Computed values

La2Ga4Al3 [Cmce] / r²SCAN / bulk modulus B 73 GPa
Co2RuIr2 [P-3m1] / r²SCAN / bulk modulus B 292 GPa
Ca3GaAs3 [P63/m] / r2SCAN+rVV10 / bulk modulus B 43 GPa
CaYSe2 [#166] / r2SCAN+rVV10 / bulk modulus B 69 GPa